RhSbTe (P2_13), at 600 K by r²SCAN → frequency ω at which the normalized cumulative κL of 100 nm grains reaches 50% 78 cm^-1, frequency ω at which the normalized cumulative κL of 100 nm grains reaches 90% 154 cm^-1